Calculations on Al6CuNi5 [Cmmm] with r2SCAN yield a formation energy of -0.61 eV/atom.